First-principles data

When Ca3AgSn2 in P4/mmm is calculated with optB86b-vdW (remark: doubtful: it includes the strain energy of another functional's geometry), the E_form is -0.59 eV per atom.
We ran r²SCAN on monoclinic MnFe2GaN in C2/m and found that its E_form is -0.20 eV per atom.